GGA-PBE run on PdNiSi2 in Pmm2 finished: volume of the conventional unit cell (Z = 3) = 157.8 Å³
GGA-PBEsol run on Pb2CdSnTe4 in R3m finished: unit cell volume (hexagonal axes, Z = 3) = 746.7 Å³
PET-OMat-S (machine-learned potential) run on BeFe2Si in P4/mmm finished: cell volume V = 39.06 Å³, number of atoms in the cell = 4
HSE run on half-Heusler TiPdSn in F-43m finished: unit cell volume = 232.3 Å³, number of atoms in the cell = 12
SevenNet-l3i5+D3(BJ) (machine-learned potential) run on In4Te2SeS in P3m1 finished: unit cell volume = 254.9 Å³, number of formula units Z = 1
r²SCAN run on V5W4S in Cmcm finished: cell volume V (Z = 4) = 570.4 Å³
r²SCAN run on Zn3CdTe4 in P-43m finished: volume of the unit cell = 241.5 Å³, number of formula units Z = 1
r²SCAN run on Ba3GaN3 in P6_3/m finished: unit cell volume = 320.3 Å³, number of formula units Z = 2, volume per atom = 22.88 Å³